NbAl (#12) | hybrid DFT (HSE06) | volume 17 Å³/atom
Co2IrZn (#123) | SevenNet-0 (machine-learned potential) | volume 12 Å³/atom